DFT results

According to PBE+D3(BJ), HfZrCl8 in P-1 has a cell volume V of 548.3 Å³ and a number of formula units Z of 2. At the vdW-DF3-opt2 level, MoOI4 in I4/m shows a cell volume V of 361.0 Å³, a number of atoms in the cell of 12 and a volume per atom of 30.08 Å³.